DFT results

Crystal; Symmetry; Functional; Result
Mg1 Pd2 Pt5; #139; LDA+SOC; volume 14.5 Å^3/atom
I1 K2 Na1 O1; #123; r2SCAN+rVV10 shifted to the HSE06 gap; "n_o(589 nm) 1.83; index of refraction along c at a wavelength of 589 nm 1.81"